{"formula": "In₄NAs₃", "sg": "No. 25", "xc": "DFT-PBEsol", "volume of the conventional unit cell [Å³]": 194.9, "number of atoms in the cell": 8, "volume per atom [Å³]": 24.36}
{"formula": "ordered Mg₀.₅Cd₀.₂₅Zn₀.₂₅O", "sg": "No. 8", "xc": "DFT-PBE", "conventional cell volume (16 atoms) [Å³]": 213.0, "volume per atom [Å³]": 13.31}